First-principles data

With DFT-r2SCAN, we obtain for Ge and Mg on each other's sites in orthorhombic MgGeN2 in Pna21 (charge: 0) an antisite pair formation energy (nearby sites) of 2.10 eV.
With r2SCAN+rVV10, we obtain for the Ni–Ta antisite pair in tantalum nickel sulfide (Ta₂NiS₅) in Cmcm (charge: 0) an antisite pair formation energy (nearby sites) of 2.79 eV.
Calculations on the Fe–Mg antisite pair in MgFeF₄ in C2/c (charge: 0) with r2SCAN+U yield an antisite pair formation energy (nearby sites) of 0.08 eV.
Calculations on the Rh–Si antisite pair in Rh₂Si in Pnma (charge: 0) with DFT-r2SCAN yield an antisite pair formation energy (nearby sites) of 3.23 eV.
With DFT-r2SCAN, we obtain for the N–Sc antisite pair in B1 scandium(III) nitride (charge: 0) (remark: ends as another defect, in which an exchanged atom lies far from the site that it was given) an antisite pair formation energy (nearby sites) of 18.96 eV.
With DFT-r2SCAN, we obtain for Cr and Ni on each other's sites in NiCr2S4 in C2/m (charge: 0) an antisite pair formation energy (nearby sites) of 0.42 eV.
With DFT-r2SCAN, we obtain for the Sc–Zn antisite pair in Sc₃ZnN in Pm-3m (charge: 0) an antisite pair formation energy (nearby sites) of 4.38 eV.
With DFT-r2SCAN, we obtain for the Ba–Na antisite pair in Na₂Ba₂UO₂S₄ in P-1 (charge: 0) an antisite pair formation energy (nearby sites) of 0.88 eV.
With DFT-r2SCAN, we obtain for Fe and Ge on each other's sites in Y2FeIr4Ge3 in P-4m2 (charge: 0) an antisite pair formation energy (nearby sites) of 0.60 eV.
With DFT-r2SCAN, we obtain for the Mg–Mo antisite pair in Mg₃MoO₆ in R3 (charge: 0) an antisite pair formation energy (nearby sites) of 2.39 eV.